r2SCAN meta-GGA gives Pt3La2Ge4Si [P-4m2, #115] a ⟨q_Bader⟩(La) of 1.62 e, a ⟨q_Bader⟩(Pt) of -1.23 e, a ⟨q_Bader⟩(Ge) of 0.15 e and a ⟨q_Bader⟩(Si) of -0.16 e. r2SCAN+rVV10 gives LaAsTe(101) (Pnma)/carbon(111) (Fd-3m) a shortest film–substrate distance of 2.16 Å. r2SCAN meta-GGA predicts that Zn6AgIr [Pmm2, #25] has an ε_1 at 633 nm of -6.3 and a dielectric loss factor ε″ at 633 nm wavelength of 17. BLYP gives Ni4Mn4Fe [I4/mmm, #139] (remark: not the ground state; doubtful) a near-Fermi-level density of states (DOS, window half-width ≈ 0.4 eV) of 1.272 states/eV per atom, a spin polarization near E_F of 6.81 % and a largest local magnetic moment (spin contribution) of 1.909 Bohr magnetons. r2SCAN meta-GGA gives Al5Au2La [Immm, #71] a volume-normalised absorption cross-section of a small spherical particle in water over 400–700 nm of 9.5 μm²/μm³ and a volume-normalised absorption cross-section of a small spherical particle in water over 700–1350 nm of 4.1 μm²/μm³. r2SCAN meta-GGA predicts that Sn3TiBa4Si12O36 [P312, #149] has a calculated SOC-corrected band gap of 3.94 eV. DFT-LDA predicts that CePt [R-3m] (remark: doubtful: it includes the strain energy of another functional's geometry) has a relative total energy (Cmcm phase taken as zero) of 538.7 meV atom⁻¹. HSE06 hybrid DFT predicts that MgYbH4 [Cmc21, #36] has a calculated energy band gap of 1.74 eV.